orthorhombic VCaO$_3$, double counting: following, bands: r2scan, kelvin: 600 | r²SCAN+DMFT at 600 K | magnetic-ion share of the DOS at whichever edge of that gap has the smaller share: 0.00 %